r2SCAN run on orthorhombic Ge3Si2 in Imm2, aluminum at the silicon position (site 2 of 4), 1 in 20 finished: substitution energy = 0.42 eV
SevenNet-0 (machine-learned potential) run on cubic Pt2YCa in Fm-3m, gold at the platinum position, 1 in 16 finished: substitution energy = 0.33 eV
HSE06 run on tetragonal In4ZnPd in P4/mmm, tin at the indium position, 1 in 16 (remark: doubtful: it includes the strain energy of another functional's geometry) finished: substitution energy = 0.11 eV
HSE06 run on CoPtO2 delafossite, tungsten at the platinum position, 1 in 7 (remark: doubtful) finished: substitution energy = 0.58 eV